DFT results

tetragonal Mg₅Pt₃ (I4/mcm) by EAM (force field) (remark: doubtful: it relaxed to a cell whose proportions differ from the given one's by over 8%) → conventional cell volume (32 atoms) 601.9 Å³, volume per atom 18.81 Å³
monoclinic MgZn₃STe₃ (Pm) by SOGGA → conventional cell volume 211.3 Å³, number of formula units Z 1, volume per atom 26.41 Å³
Cr4ZnC2P (P-6m2) by r2SCAN → conventional cell volume 92.32 Å³, number of atoms in the cell 8, volume per atom 11.54 Å³
orthorhombic AcSiH (Cmcm) by r2SCAN → conventional cell volume (12 atoms) 244.4 Å³
Y2Pt6Al (C2/m) by PBEsol → conventional cell volume (18 atoms) 317.3 Å³
rhombohedral MgFe₆Ge₄ (R3̄m) by PBE → conventional cell volume (hexagonal axes) 437.2 Å³, number of formula units Z 3
Ni6CoSb (P-6m2) by SevenNet-l3i5 (machine-learned potential) → conventional cell volume (Z = 1) 95.03 Å³, volume per atom 11.88 Å³
monoclinic TaNb₃BC₃ (Cm) by N12 → conventional cell volume 171.2 Å³, number of formula units Z 2
cubic VReFe₄ (F4̄3m) by r2SCAN → conventional cell volume (Z = 4) 299.1 Å³
tetragonal aluminium tantalate (P4̄m2) by PET-OMat-S (machine-learned potential) → conventional cell volume 60.82 Å³, number of formula units Z 1, volume per atom 10.14 Å³
SiO2 (P1) by r2SCAN → conventional cell volume (12 atoms) 204.2 Å³, volume per atom 17.02 Å³
monoclinic neptunium pentafluoride (C2/c) by r2SCAN+rVV10 → conventional cell volume 373.4 Å³, number of formula units Z 4, volume per atom 15.56 Å³
rock salt lanthanum monotelluride by PBE → conventional cell volume (8 atoms) 272.6 Å³, volume per atom 34.08 Å³
Hf4O4TeS3 (I4mm) by SevenNet-0+D3(BJ) (machine-learned potential) → conventional cell volume 379.6 Å³, number of atoms in the cell 24
trigonal CuAuNiSn₂ (P3m1) by AM05 → conventional cell volume 86.40 Å³, number of atoms in the cell 5
vacancy-ordered double perovskite cesium zirconium bromide by PBEsol → conventional cell volume 1258 Å³, number of formula units Z 4
ScAlCO (P-3m1) by r2SCAN+rVV10 → conventional cell volume (8 atoms) 92.64 Å³, volume per atom 11.58 Å³
hexagonal Al₂InP₃ (P6₃22) by GFN1-xTB (tight binding) → conventional cell volume 223.4 Å³, number of formula units Z 2, volume per atom 18.62 Å³
monoclinic Zr(TeO₃)₂ (P2₁/c) by PBE → conventional cell volume (18 atoms) 349.2 Å³
cubic Be₃ZnTe₄ (P4̄3m) by HSE06 → conventional cell volume (Z = 1) 191.4 Å³, volume per atom 23.93 Å³
tetragonal YZr₂N₃ (P4/nmm) by r2SCAN → conventional cell volume (Z = 2) 154.1 Å³
trigonal CoRu (P3̄m1) by HSE06 (remark: doubtful) → conventional cell volume 160.0 Å³, number of formula units Z 6, volume per atom 13.34 Å³
TiP-type HfAs (P63/mmc) by r2SCAN → conventional cell volume (Z = 4) 158.1 Å³
orthorhombic TiSi₂C₃ (Cmc2₁) by PBEsol → conventional cell volume 265.9 Å³, number of formula units Z 4
monoclinic LN (C2/m) by PBE → conventional cell volume 252.5 Å³, number of formula units Z 4
tetragonal Au₉ZnGa₂ (P4/mmm) by PET-OMat-S (machine-learned potential) → conventional cell volume 210.7 Å³, number of formula units Z 1, volume per atom 17.55 Å³
monoclinic CsHgI₂F (P2₁/m) by r2SCAN+rVV10 → conventional cell volume (Z = 2) 356.0 Å³
Co3Ga2Ge (Cmmm) by vdW-DF2 → conventional cell volume (Z = 2) 158.5 Å³
cubic IrRe₃ (Pm3̄m) by PBEsol → conventional cell volume 57.48 Å³, number of atoms in the cell 4
cubic Ba₃AsBr₃ (Pm3̄m) by PBEsol → conventional cell volume (Z = 1) 277.3 Å³
tetragonal LiCa₂NTe (P4/mmm) by revTPSS → conventional cell volume (5 atoms) 102.1 Å³, volume per atom 20.43 Å³
Ba2CoCuN (P4/mmm) by LDA → conventional cell volume 106.3 Å³, number of formula units Z 1